barium palladium indium silicide BaPdInSi$_{2}$ (#107) / DFT-PBEsol / volume of the conventional unit cell: 217.6 Å³ / number of atoms in the cell: 10
Na3In2GaO6 (P-31m) / DFT-PBEsol / volume of the conventional unit cell (12 atoms): 144.0 Å³ / volume per atom: 12.00 Å³
magnesium zinc nitride Mg$_{2}$ZnN$_{2}$ (#11) / r²SCANh / unit cell volume (Z = 2): 112.1 Å³
anatase-type ZrO$_{2}$ / r²SCANh / unit cell volume (12 atoms): 171.2 Å³